| crystal | space group | method | result |
|---|---|---|---|
| Ca3GeO | Imma, No. 74 | HISS | cell volume (20 atoms) 417.6 Å³ |
| Y2Zr2Zn3Cd | I4mm, No. 107 | DFT (PBEsol) | cell volume 327.9 Å³; number of atoms in the cell 16 |
| NiAgCu3 | Imm2, No. 44 | hybrid DFT (HSE06) | cell volume 128.2 Å³; number of atoms in the cell 10 |
| In3Ga3NAs5 | Pm, No. 6 | PET-OMat-S (machine-learned potential) | cell volume 288.8 Å³; number of atoms in the cell 12 |
| NbCrMnAl | F-43m, No. 216 | DFT (r2SCAN) | cell volume (16 atoms) 222.7 Å³ |
| Rh2In2Sn | P-3m1, No. 164 | DFT (PBEsol) | cell volume 94.21 Å³; number of atoms in the cell 5; volume per atom 18.84 Å³ |
| Mn3Co4Si | I4/mmm, No. 139 | DFT (r2SCAN) | cell volume 178.9 Å³; number of formula units Z 2 |
| UHgP | P63/mmc | DFT (PBE) | cell volume (Z = 2) 125.5 Å³ |
| BaSrH3Br | C2/m, No. 12 | optPBE-vdW | cell volume (24 atoms) 485.4 Å³; volume per atom 20.23 Å³ |
| K2Ni2(PO4)3 | P212121, No. 19 | DFT (r2SCAN) | cell volume (Z = 4) 878.6 Å³ |
| Ti3ZnGa3Ge2 | P-62m, No. 189 | AM05 | cell volume (Z = 1) 137.4 Å³ |
| Sn2PbSiGe4 | Pm, No. 6 | DFT-LDA | cell volume 212.1 Å³; number of formula units Z 1 |
| Hf2Pd | I4/mmm, No. 139 | DFT (r2SCAN) | cell volume (Z = 2) 115.6 Å³ |
| CsYHgSe3 | Cmcm, No. 63 | HSEsol | cell volume (Z = 4) 734.4 Å³ |
| monoclinic Na2B12H12 | - | DFT (r2SCAN) | cell volume (52 atoms) 511.2 Å³ |
| TiGe2O6 | C2, No. 5 | rigid-ion Morse (force field) | cell volume (Z = 2) 317.2 Å³ |
| In3AsSb2 | P63mc, No. 186 | DFT (PBEsol) | cell volume (12 atoms) 389.4 Å³ |
| Ta2CTe2 | P-3m1, No. 164 | vdW-DF-cx | cell volume (Z = 1) 96.00 Å³ |
| KCoSbF6 | P3 | r²SCAN+U | cell volume 133.9 Å³; number of atoms in the cell 9 |
| double perovskite LiBa2OsO6 | - | DFT (r2SCAN) | cell volume (40 atoms) 531.2 Å³ |
| NiPt7Al4 | Pm | DFT (PBEsol) | cell volume (12 atoms) 168.9 Å³ |
| MgY2O4 | Cmce, No. 64 | SevenNet-0 (machine-learned potential) | cell volume 356.4 Å³; number of formula units Z 4 |
| Ru8Ga | I4/mmm, No. 139 | hybrid DFT (HSE06) | cell volume (Z = 2) 242.1 Å³ |
| SnGeSe2 | Pmc21, No. 26 | r²SCAN+rVV10 | cell volume 202.4 Å³; number of atoms in the cell 8; volume per atom 25.30 Å³ |